First-principles data

| crystal | space group | system | functional | chemical ordering energy from an ML potential on its own optimized structures, without DFT reoptimization [meV atom⁻¹] |
|---|---|---|---|---|
| trigonal Zr2TiC3 | P-3m1 | pair: Ti Zr | a learned potential, in random cells that it relaxed and DFT didn't | 13 |